Calculated properties

formula & symmetry & method & result \\
\hline
Ca2Si2AsP2Br3 & Cm & MACE-MPA-0 (machine-learned potential) & volume of the unit cell (20 atoms) 544.5 Å³ \\
CaMgTl2Cl6 & R-3 & r2SCAN & unit cell volume (hexagonal axes, 30 atoms) 810.8 Å³ \\
CrWSi$_4$ & C2/m & SevenNet-l3i5 (machine-learned potential) & unit cell volume (Z = 2) 156.1 Å³ \\
GeSi6C7 & R3m & PET-OMat-S (machine-learned potential) & volume of the conventional unit cell (hexagonal axes) 450.1 Å³; number of formula units Z 3 \\
Ga$_4$HgP$_4$Se & R3m & HSE06+D3 & unit cell volume (hexagonal axes) 631.5 Å³; number of formula units Z 3; volume per atom 21.05 Å³ \\
CrFeK$_4$S$_4$ & I222 & r2SCAN & unit-cell volume 518.2 Å³; number of formula units Z 2; volume per atom 25.91 Å³ \\
NbHf$_3$O$_8$ & Cmmm & MACE-MPA-0 (machine-learned potential) & conventional cell volume (Z = 2) 259.5 Å³ \\
Ca6Fe7V3O24 & I-43d & r²SCAN+U & unit cell volume (Z = 4) 1936 Å³ \\